First-principles data

| crystal | symmetry | case | functional | remark | result |
|---|---|---|---|---|---|
| Y3Ti2Al9 | Immm | - | DFT-r2SCAN | - | plasma energy ħω_p 2.01 eV; Fermi-surface rms average of vF 2.95 ×10⁵ m/s; interconnect figure of merit ρλ 38.9 ×10⁻¹⁶ Ω m²; minimum plasma energy ħω_p 1.82 eV; ħω_p (max) 2.15 eV; product of resistivity and electron mean free path along the most favourable axis 36.3 ×10⁻¹⁶ Ω m² |
| CaPdGaSn | R3m, No. 160 | - | DFT-r2SCAN | - | bare intraband plasma frequency ħω_p 5.00 eV; minimum unscreened plasma energy over polarizations 4.01 eV; ħω of the lowest plasmon 12.74 eV; plasmonic quality factor −ε1/ε2 at 633 nm 0.43; absorptance averaged over the solar spectrum in the opaque limit 42 %; visible light transmittance of a 10 nm film 39 % |
| Ti5Al3 | Cmmm | - | DFT-HSE06 | - | atomic volume 16.3 Å3/atom |
| ZrPbO4 | I4_1/a, No. 88 | - | PET-OMat-S (machine-learned potential) | - | lowest Γ-point phonon frequency excluding acoustic modes (imaginary reported as negative) -52.29 cm^-1 |
| Sr5Ir2Zn5 | C2/m, No. 12 | - | DFT-r2SCAN | - | stiffness matrix element C46 3.3 GPa |
| CaMn3(P2O7)2 | P21/c | - | r²SCAN+U | - | valence-band effective DOS at 300 K 8.8e+20 cm⁻³; valence-band separation Ev1 − Ev2 within the VBM spin channel 0.00 eV; magnitude of the VBM offset between spin channels 0.08 eV |
| La3Bi6SbAs2 | C2/m | +1% biaxial strain in the (010) plane, other dimensions held | PET-OMat-S (machine-learned potential) | doubtful: it relaxed to a cell whose proportions differ from the given one's by over 8% | lowest Γ-point phonon frequency excluding acoustic modes (imaginary reported as negative) 16.40 cm^-1 |
| Al2Si4O10(O2) | P-1, No. 2 | calculated at 600 K | r²SCAN+rVV10 | - | phonon thermal conductivity 9.0 W/(m K); isotopically pure lattice thermal conductivity 9.0 W/(m K); lattice thermal conductivity at a crystallite size of 100 nm 7.4 W/(m K); phononic thermal diffusivity 3.1 mm²/s; CV 2.93 MJ/(m³ K); heat-capacity-weighted relative anharmonic linewidth (% of phonon frequency) 2.4 |